tetragonal La₂MgIr₄As₃ (No. 115); r²SCAN; mean Bader atomic volume of lanthanum 20.1 Å3; mean Bader atomic volume of magnesium 5.6 Å3; mean Bader atomic volume of iridium 22.5 Å3; mean Bader atomic volume of arsenic 17.4 Å3
monoclinic Au₃Zn₈ (No. 12); r²SCAN; mean Bader atomic volume of gold 20.7 Å3; mean Bader atomic volume of zinc 12.6 Å3
trigonal CsSrAsCl₆ (No. 149); r2SCAN+rVV10; mean Bader atomic volume of cesium 39.4 Å3; mean Bader atomic volume of strontium 19.0 Å3; mean Bader atomic volume of arsenic 14.0 Å3; mean Bader atomic volume of chlorine 35.0 Å3
PbLuCuS3 (Cmcm); r²SCAN; mean Bader atomic volume of lead 23.3 Å3; mean Bader atomic volume of lutetium 13.4 Å3; mean Bader atomic volume of copper 12.6 Å3; mean Bader atomic volume of sulfur 25.5 Å3
KAlGe3O8 (Cm); r²SCAN; mean Bader atomic volume of potassium 16.8 Å3; mean Bader atomic volume of aluminum 3.2 Å3; mean Bader atomic volume of germanium 6.1 Å3; mean Bader atomic volume of oxygen 12.1 Å3
tetragonal K₃CdH₅ (No. 140); r²SCAN; mean Bader atomic volume of potassium 22.6 Å3; mean Bader atomic volume of cadmium 25.0 Å3; mean Bader atomic volume of hydrogen 15.1 Å3
orthorhombic Cd(SH)Cl (No. 31); r²SCAN; mean Bader atomic volume of cadmium 16.8 Å3; mean Bader atomic volume of hydrogen 5.9 Å3; mean Bader atomic volume of sulfur 26.6 Å3; mean Bader atomic volume of chlorine 29.4 Å3
hexagonal Y₂Co₃Ga (No. 194); r²SCAN; mean Bader atomic volume of yttrium 15.0 Å3; mean Bader atomic volume of cobalt 16.8 Å3; mean Bader atomic volume of gallium 19.2 Å3
monoclinic cesium bis(fluorosulfonyl)amide (No. 14); r²SCAN; mean Bader atomic volume of cesium 37.6 Å3; mean Bader atomic volume of nitrogen 16.7 Å3; mean Bader atomic volume of sulfur 4.1 Å3; mean Bader atomic volume of oxygen 18.9 Å3; mean Bader atomic volume of fluorine 16.1 Å3
Ca2MnTaO6 (P-1); r2SCAN+U; mean Bader atomic volume of calcium 11.8 Å3; mean Bader atomic volume of manganese 7.7 Å3; mean Bader atomic volume of tantalum 8.8 Å3; mean Bader atomic volume of oxygen 13.0 Å3
Hf2ZrIr3 (Cmmm); r²SCAN; mean Bader atomic volume of hafnium 12.2 Å3; mean Bader atomic volume of zirconium 13.1 Å3; mean Bader atomic volume of iridium 22.6 Å3
orthorhombic Ba₃ZnSi₃ (No. 44); r²SCAN; mean Bader atomic volume of barium 30.3 Å3; mean Bader atomic volume of zinc 20.9 Å3; mean Bader atomic volume of silicon 32.0 Å3
triclinic Co(O₂)F₄ (No. 2); r2SCAN+U+rVV10; mean Bader atomic volume of cobalt 7.1 Å3; mean Bader atomic volume of oxygen 11.9 Å3; mean Bader atomic volume of fluorine 13.8 Å3
CaCo3V4O12 (P1); r2SCAN+U; mean Bader atomic volume of calcium 10.9 Å3; mean Bader atomic volume of cobalt 9.5 Å3; mean Bader atomic volume of vanadium 6.7 Å3; mean Bader atomic volume of oxygen 11.0 Å3
orthorhombic K₂ZnGe₂O₆ (No. 20); r²SCAN; mean Bader atomic volume of potassium 20.2 Å3; mean Bader atomic volume of zinc 11.2 Å3; mean Bader atomic volume of germanium 7.9 Å3; mean Bader atomic volume of oxygen 17.0 Å3
tetragonal Mg₂Pd₄Pt₂P (No. 139); r²SCAN; mean Bader atomic volume of magnesium 6.0 Å3; mean Bader atomic volume of palladium 19.1 Å3; mean Bader atomic volume of platinum 22.8 Å3; mean Bader atomic volume of phosphorus 10.0 Å3